NiRbBr$_{3}$ (P6$_{3}$/mmc) / HSE (remark: not the ground state) / volume of the conventional unit cell (10 atoms) 304.0 Å³
WNb (Cmmm) / PET-OMat-S (machine-learned potential) / volume of the conventional unit cell 68.34 Å³ / number of formula units Z 2